Rb$_2$K$_2$OI$_2$ in I4/mmm, vacancy on the I sublattice / DD-RSH-CAM / (0/+1) level relative to the valence band maximum 2.52 eV / (0/+1) level's depth below the conduction band minimum 1.90 eV / (−1/0) level relative to the valence band maximum 3.74 eV / (−1/0) level's depth below the conduction band minimum 0.69 eV
CdGa$_4$Sb$_4$Se in R3m, F incorporated on the Se sublattice / DFT-HSE06 / (−1/+1) level relative to the valence band maximum 0.65 eV / (−1/+1) level's depth below the conduction band minimum 0.15 eV
3C-SiC in F$\bar{4}$3m, B–C complex (B$_{\mathrm{Si}}$–C$_{\mathrm{Si}}$) / DFT-HSE06 / (0/+1) level relative to the valence band maximum 0.43 eV / (0/+1) level's depth below the conduction band minimum 1.79 eV / (−1/0) level relative to the valence band maximum 0.93 eV / (−1/0) level's depth below the conduction band minimum 1.30 eV
indium gallium nitride InGa$_3$N$_4$ in Cm, Mg incorporated on the In sublattice / r2SCAN with HSE06 band edges (remark: further charges may be stable) / (−1/0) level relative to the valence band maximum 0.42 eV / (−1/0) level's depth below the conduction band minimum 1.76 eV